r2SCAN+rVV10 run on C16H14Br2N2O2 [No. 14] finished: hole mass 27° off the ab-plane normal = 3.1 m₀, hole effective mass along b = 6.7 m₀, hole effective mass at 2° from [10−1] = 14 m₀
DFT (r2SCAN) run on SrAl2As2 [P63/mmc] finished: basal-plane hole effective mass = 0.56 m₀, m_h* along c = 0.097 m₀
DFT (r2SCAN) run on K2Mg2Nb4O13 [C2/m] finished: hole effective mass along b = 3.0 m₀, effective mass of holes at 2° to the c-axis = 11 m₀, hole mass 2° off the bc-plane normal = 36 m₀
r2SCAN+rVV10 run on P2N7H12Br [No. 2] finished: hole effective mass at 4° from [110] = 1.3 m₀, hole effective mass at 9° from [1−10] = 3.5 m₀
DFT (r2SCAN) run on Ba7Sc6Al2O19 [No. 194] finished: basal-plane hole effective mass = 1.4 m₀
r2SCAN+U+rVV10 run on Cs2MoBrCl5 [No. 107] finished: basal-plane hole effective mass = 3.8 m₀, m_h* along c = 17 m₀
r2SCAN+U run on NaMgMoF6 [P-31c] finished: basal-plane hole effective mass = 44 m₀
DFT (r2SCAN) run on K2SrTh2Mo6O24 [No. 2] finished: hole effective mass at 5° from the b axis = 25 m₀
DFT (r2SCAN) run on CuAuSeS3 [P21/m] finished: hole mass 3° off the ab-plane normal = 0.59 m₀, hole effective mass along b = 1.7 m₀, m_h* (3° from a) = 1.7 m₀
DFT (r2SCAN) run on Ba2PuO5 [No. 15] finished: m_h* along c = 3.6 m₀, m_h* normal to the bc plane = 27 m₀
r2SCAN+rVV10 run on CsRb2Tl3Br6 [No. 12] finished: m_h* along c = 1.5 m₀, hole effective mass along b = 1.7 m₀
r2SCAN+rVV10 run on BaIn2P2 [No. 194] finished: basal-plane hole effective mass = 0.45 m₀, m_h* along c = 0.074 m₀
DFT (r2SCAN) run on RbTl(BF4)2 [No. 166] finished: basal-plane hole effective mass = 3.6 m₀
r2SCAN+rVV10 run on ordered AgAlTe0.5Se1.5 [No. 5] finished: hole mass 29° off the bc-plane normal = 0.53 m₀, hole effective mass along b = 1.2 m₀, effective mass of holes at 29° to the c-axis = 1.5 m₀
r2SCAN+rVV10 run on BaLaO2I [No. 11] finished: hole effective mass along b = 1.4 m₀, hole mass 7° off the ab-plane normal = 4.4 m₀, m_h* (7° from a) = 26 m₀
r2SCAN+U+rVV10 run on MnRe2O8 [No. 12] finished: hole effective mass along b = 2.1 m₀, hole effective mass at 16° from [10−1] = 8.4 m₀